| crystal | space group | functional | result |
|---|---|---|---|
| Mg3SnO4 | Pm-3m | PBE | volume of the unit cell (Z = 1) 95.99 Å³; volume per atom 12.00 Å³ |
| Fe2PtPd | Pmmm | SevenNet-0 (machine-learned potential) | volume of the unit cell (Z = 1) 55.30 Å³ |
| Ni10Bi11 | C2/m | r²SCAN+rVV10 | volume of the unit cell 959.3 Å³; number of formula units Z 2; volume per atom 22.84 Å³ |
| HfZrCoAs | P2_1/m | r²SCAN | volume of the unit cell (Z = 2) 138.4 Å³ |
| NbFe3B2 | Cmmm | r²SCAN | volume of the unit cell (12 atoms) 122.6 Å³; volume per atom 10.22 Å³ |
| CsPd4S2 | Cmmm | r²SCAN | volume of the unit cell (Z = 2) 291.1 Å³ |
| Pu3Br3Cl4 | I-43d | r²SCAN+U | volume of the unit cell (Z = 4) 1128 Å³ |
| SrAuO2 | C2/m | LDA | volume of the unit cell 241.4 Å³; number of atoms in the cell 16; volume per atom 15.09 Å³ |
| bismuth monotelluride | Fm-3m | LDA | volume of the unit cell 259.1 Å³; number of formula units Z 4 |
| Zn2HfO4 | Imma | BLYP | volume of the unit cell (Z = 4) 353.2 Å³ |
| Sc3Ir3Co3AlIn2 | Imm2 | PBEsol | volume of the unit cell (24 atoms) 357.9 Å³; volume per atom 14.91 Å³ |
| SrAm2(PO4)2 | R-3m | r²SCAN | volume of the unit cell (hexagonal axes, 39 atoms) 505.0 Å³; volume per atom 12.95 Å³ |
| Na4Ca2O | P-3m1 | r²SCAN | volume of the unit cell (Z = 1) 208.1 Å³ |
| NbSbO4 | Pnc2 | r²SCAN+U | volume of the unit cell 162.5 Å³; number of atoms in the cell 12 |
| brownmillerite-type Ca2MnFeO5 | - | r²SCAN+U | volume of the unit cell 442.4 Å³; number of formula units Z 4 |
| CsCdInTe3 | C2/c | HSEsol | volume of the unit cell 3800 Å³; number of formula units Z 16 |
| V2CoSn | Immm | PBEsol | volume of the unit cell 109.5 Å³; number of formula units Z 2; volume per atom 13.69 Å³ |
| TaNi6Ge3Si3 | P-6m2 | PBEsol | volume of the unit cell (13 atoms) 159.7 Å³ |
| TlCuSe | Cmcm | r²SCAN+rVV10 | volume of the unit cell 309.1 Å³; number of atoms in the cell 12 |
| CdIn2Po4 | I-4 | r²SCAN+rVV10 | volume of the unit cell 529.3 Å³; number of atoms in the cell 14 |
| Rh2UO6 | P42/mnm | r²SCAN | volume of the unit cell 212.6 Å³; number of atoms in the cell 18 |
| CsTiICl2 | P4/mmm | PET-OMat-S (machine-learned potential) | volume of the unit cell 158.3 Å³; number of atoms in the cell 5; volume per atom 31.66 Å³ |
| Ga4AlBP6 | P3m1 | SCAN | volume of the unit cell (12 atoms) 228.8 Å³ |
| Ti3CN2 | C2/c | PET-OMAD-S (machine-learned potential) | volume of the unit cell 227.1 Å³; number of atoms in the cell 24 |
| GaAl2P2Sb | I-4m2 | PBEsol | volume of the unit cell (12 atoms) 276.4 Å³; volume per atom 23.03 Å³ |
| Ru2RhPt | P4mm | PBEsol | volume of the unit cell 55.14 Å³; number of formula units Z 1 |
| Ba5Sb4O15 | P-3m1 | PET-MAD-S 1.6+D3(BJ) (machine-learned potential) | volume of the unit cell 342.1 Å³; number of atoms in the cell 24 |
| GeS2 | P42/nmc | rev-vdW-DF2 | volume of the unit cell 133.1 Å³; number of formula units Z 2 |
| tantalum diarsenide | C2/m | LDA | volume of the unit cell (Z = 4) 207.8 Å³ |
| LiBr3·H2O | Cm | r²SCAN+rVV10 | volume of the unit cell (14 atoms) 308.0 Å³ |
| MgCo2Si | Fm-3m | PBEsol | volume of the unit cell (Z = 4) 179.4 Å³ |
| tetragonal germanium monophosphide | - | r²SCAN+D3(BJ) | volume of the unit cell 70.18 Å³; number of formula units Z 2 |